Calculated properties

r2SCAN+rVV10 gives the (1 1 0) surface plane of MgNi<sub>2</sub>H<sub>3</sub> (space group #64) (8.0-Å-thick slab) an electron work function of 4.02 eV.

DFT (r2SCAN) predicts that the (10-10) surface of ThCoSn (space group P-62m) (ending in Sn over Co) has an electron work function of 4.42 eV.

DFT (r2SCAN) predicts that the (1 1 0) surface plane of A15 Nb<sub>3</sub>Pt (space group #223) (a half layer of Nb termination above Nb and Pt) has an electron work function of 3.99 eV.

DFT (r2SCAN) gives the (1 0 0) surface plane of Ti<sub>3</sub>Sn (space group #223) an electron work function of 3.70 eV.